Computed values

| Crystal | Symmetry | Method | Remark | Result |
|---|---|---|---|---|
| MnPt9Au2 | P4/mmm | LDA | another spin order may be lower | total spin moment per formula unit 4.34 μB |
| NaLiCuF6 | P-31c | OFR2 | another spin order may be lower | total magnetic moment per formula unit 1.00 μB |
| sodium scandium chloride (NaScCl₄) | P2/c | HSE06+D3 | - | magnetic moment 0.00 μB per formula unit |
| Zr-Ir compound Zr₅Ir₃ | P6₁22 | r2SCAN | - | total magnetic moment 0.00 μB/formula unit |